orthorhombic RhW7S16 (Amm2) by rev-vdW-DF2 -> volume of the conventional unit cell (48 atoms) 869.3 Å³
rhombohedral ScInSe2 (R-3m) by DFT-LDA -> unit-cell volume (hexagonal axes, 12 atoms) 282.1 Å³
rhombohedral KTcCl6 (R-3m) by DFT (PBEsol) -> conventional cell volume (hexagonal axes, Z = 3) 601.2 Å³, volume per atom 25.05 Å³
trigonal Ga2B4As3Sb3 (P3m1) by DFT (PBEsol) -> volume of the conventional unit cell 223.6 Å³, number of atoms in the cell 12
monoclinic Mg2Ge4Te2SSe3 (Cm) by MACE-MPA-0 (machine-learned potential) -> unit cell volume 588.7 Å³, number of formula units Z 2
RbCr2SbTe2 (P-6m2) by r²SCAN+rVV10 -> unit cell volume (6 atoms) 164.7 Å³
ScLaSi2 (Amm2) by SCAN -> unit-cell volume 177.3 Å³, number of atoms in the cell 8
hexagonal LiNbN2 (P63/mmc) by r2SCAN meta-GGA -> unit cell volume (8 atoms) 84.88 Å³
tetragonal barium aluminum niobate (Ba2AlNbO6) (P4/mmm) by MACE-MPA-0 (machine-learned potential) -> unit-cell volume 134.2 Å³, number of formula units Z 1
tetragonal BaSr2SnO (P4/mmm) by AM05 -> volume of the unit cell 143.2 Å³, number of atoms in the cell 5
orthorhombic Pd3Co5 (Pmm2) by DFT (PBEsol) -> volume of the conventional unit cell (Z = 1) 97.08 Å³, volume per atom 12.13 Å³
trigonal BiCuP2Se6 (P-31c) by HSE06+D3 -> unit cell volume 464.2 Å³, number of formula units Z 2
ZrInAl2 (I-4m2) by WC -> unit-cell volume 149.4 Å³, number of atoms in the cell 8
monoclinic KPbHS2 (Cm) by r²SCAN+rVV10 -> volume of the conventional unit cell 241.9 Å³, number of formula units Z 2, volume per atom 24.19 Å³
orthorhombic AgBiSeF2 (Cmcm) by HSE06 hybrid DFT -> volume of the unit cell (Z = 4) 444.9 Å³
TiSi3C4 (P3m1) by DFT (PBEsol) -> unit cell volume (16 atoms) 175.8 Å³
tetragonal CaTiN2 (P4/nmm) by r²SCAN+rVV10 -> cell volume V 106.7 Å³, number of formula units Z 2
rock-salt InN (Fm-3m) by BLYP -> unit cell volume 111.7 Å³, number of atoms in the cell 8
InPbS3 (C2/m) by r²SCAN+D3(BJ) -> cell volume V 504.7 Å³, number of atoms in the cell 20
cubic titanium disilicide (TiSi2) (Fm-3m) by r2SCAN meta-GGA -> unit cell volume (12 atoms) 208.2 Å³
monoclinic germanium monoarsenide (GeAs) (P2/m) by optB86b-vdW -> unit cell volume (8 atoms) 202.2 Å³
orthorhombic Ag2GeSe2S (Cmc21) by r²SCAN+rVV10 -> cell volume (Z = 4) 573.4 Å³
orthorhombic MgZn2O3 (Imm2) by DFT (PBEsol) -> volume of the conventional unit cell 142.1 Å³, number of formula units Z 2
ZrO2 (Pca21) by PET-MAD-S 1.6 (machine-learned potential) -> volume of the conventional unit cell 136.4 Å³, number of formula units Z 4